According to PBEsol, AgSbF4 (P4/mmm, No. 123) has a cell volume of 86.59 Å³ and a number of formula units Z of 1.